Computed values

When trigonal S5 Se3 Ti1 Zr3 [P3m1, no. 156] is calculated with r2SCAN+rVV10, the lowest optical phonon at the zone centre (negative if imaginary) is 14.83 cm⁻¹. When orthorhombic Ag1 O2 Rb1 [Pmmm, no. 47] (constrained to the KAgO2 lattice) is calculated with r²SCAN, the lowest optical phonon at the zone centre (negative if imaginary) is 103.2 cm⁻¹. When orthorhombic Al1 In1 S3 [Cmc21, no. 36] is calculated with r2SCAN+D3(BJ), the lowest optical phonon at the zone centre (negative if imaginary) is 46.11 cm⁻¹. When HfMoGe [Pnma] (+4.5% biaxial strain in the (100) plane) is calculated with r²SCAN, the lowest optical phonon at the zone centre (negative if imaginary) is 72.45 cm⁻¹. We ran PBEsol on C15 TiCo2 [Fd-3m, no. 227] and found that its lowest optical phonon at the zone centre (negative if imaginary) is -30.89 cm⁻¹. We ran PBEsol on orthorhombic As1 Mo1 P1 [Cmc21, no. 36] and found that its lowest optical phonon at the zone centre (negative if imaginary) is 146.4 cm⁻¹. When monoclinic As4 Se3 Te3 [Cm, no. 8] (-3% biaxial strain in (100), no Poisson relaxation) is calculated with r2SCAN+D3(BJ), the lowest optical phonon at the zone centre (negative if imaginary) is 38.56 cm⁻¹. We ran PET-OMat-S (machine-learned potential) on tetragonal Mo1 Ru1 Zr1 [I4mm, no. 107] and found that its lowest optical phonon at the zone centre (negative if imaginary) is 119.5 cm⁻¹.